Simulation summary

r2SCAN run on Sr2AlO3F (P4/nmm, tetragonal) finished: S_vib(50 K) = 7.7 J/(mol K), S_vib(100 K) = 35.7 J/(mol K), S_vib(200 K) = 97.3 J/(mol K), S_vib(298 K) = 148.4 J/(mol K), S_vib(600 K) = 256.2 J/(mol K), S_vib(1000 K) = 342.3 J/(mol K)
r2SCAN+rVV10 run on Ba7In2SbN2 (Cmmm, orthorhombic) finished: energy above hull (E_hull) = 38 meV per atom, cohesive energy per atom = 3.57 eV/atom, D(E_F) = 0.31 per eV per atom, bare Sommerfeld coefficient = 8.9 mJ/(mol K²), density = 5.56 g cm⁻³, DFT+SOC formation energy = -0.799 eV/atom
r2SCAN run on MgO (magnesium oxide) finished: S_vib(50 K) = 0.2 J/(mol K), S_vib(100 K) = 2.6 J/(mol K), S_vib(200 K) = 14.0 J/(mol K), S_vib(298 K) = 26.8 J/(mol K), S_vib(600 K) = 56.2 J/(mol K), S_vib(1000 K) = 80.4 J/(mol K) [observed: standard entropy = 26.95 J/(mol K) (298 K, microcrystal)]
PBEsol+DMFT run on FeIr3 (Pm-3m, cubic) finished: linear specific heat coefficient γ = 17.148 mJ/(mol K²)
r2SCAN run on La3Mg2Ag3In (Amm2, orthorhombic) finished: energy above hull (E_hull) = 9 meV per atom, cohesive energy per atom = 3.27 eV/atom, D(E_F) = 0.90 per eV per atom, bare Sommerfeld coefficient = 18.99 mJ/(mol K²), density = 6.40 g cm⁻³
PBEsol+DMFT run on FeIr2Zn (P4/mmm, tetragonal) finished: linear specific heat coefficient γ = 29.640 mJ/(mol K²)
r2SCAN run on Sm3Ni6Ga2 (Im-3m, cubic) finished: energy above hull (E_hull) = 1 meV per atom, D(E_F) = 0.72 per eV per atom, bare Sommerfeld coefficient = 18.6 mJ/(mol K²), density = 8.81 g cm⁻³
PBEsol+DMFT run on LaRhAsO (P4/nmm, tetragonal) finished: linear specific heat coefficient γ = 8.140 mJ/(mol K²)
r2SCAN run on Y4Rh2Ag (R-3m) finished: energy above hull (E_hull) = 52 meV per atom, cohesive energy per atom = 4.91 eV/atom, D(E_F) = 0.67 per eV per atom, bare Sommerfeld coefficient = 11.06 mJ/(mol K²), density = 6.75 g cm⁻³
PBEsol+DMFT run on ZnVO3 (Pnma, orthorhombic) finished: linear specific heat coefficient γ = 28.460 mJ/(mol K²)
r2SCAN, harmonic run on Sc3AlO6 (R-3, rhombohedral) finished: ω_upper/ω_lower of the lowest phonon gap (r2SCAN, 1 if none) = 1, E_ZPE (r2SCAN) = 75.7 meV per atom, lattice vibrational entropy (r2SCAN, T = 298 K) = 143 J/(mol K)
r2SCAN run on Zr2Mn3Ga (R-3m, rhombohedral) finished: energy above hull (E_hull) = 23 meV per atom, cohesive energy per atom = 4.29 eV/atom, D(E_F) = 0.71 per eV per atom, bare Sommerfeld coefficient = 10.02 mJ/(mol K²), density = 6.86 g cm⁻³